Simulation summary

| Compound | Space group | Method | Result |
|---|---|---|---|
| orthorhombic MoMnP | Pnma | r2SCAN meta-GGA | largest sphere-integrated spin magnetic moment 2.31 Bohr magnetons; average spin splitting in the highest 1 eV of occupied states 0.077 eV; mean spin-splitting energy over the first 1 eV of the unoccupied bands 0.058 eV; maximal spin polarization P of the charge current 15 %; total energy of the lowest non-AM ordering minus that of the lowest AM ordering 41 meV per magnetic atom |
| orthorhombic MgNiF4 | Cmmm | r²SCAN+U | largest sphere-integrated spin magnetic moment 1.76 Bohr magnetons |
| tetragonal Ni6As | P4/mmm | r2SCAN meta-GGA | largest sphere-integrated spin magnetic moment 0.99 Bohr magnetons |
| Cs2RbAgF6 | Fm-3m | r2SCAN meta-GGA | largest sphere-integrated spin magnetic moment 0.96 Bohr magnetons |